Computed values

compound & space group & theory & remark & result \\
\hline
ZnMo & P2₁/m, no. 11 & r2SCAN-L & doubtful: it includes the strain energy of another functional's geometry & formation enthalpy 0.06 eV per atom \\
V₃Tl₂LiF₁₂ & R3̄m, no. 166 & r2SCAN+U & - & avg. Bader vol. (Li) 3.0 Å3; avg. Bader vol. (Tl) 34.3 Å3; avg. Bader vol. (V) 7.7 Å3; avg. Bader vol. (F) 14.7 Å3 \\
RuMo₂Ti₂ & I4/mmm, no. 139 & DFT-LDA & doubtful: it includes the strain energy of another functional's geometry & formation enthalpy -0.42 eV per atom \\
Chinese blue (CuBaSi₄O₁₀) & - & r²SCAN & - & upper limit of the phonon spectrum 1292 cm-1 \\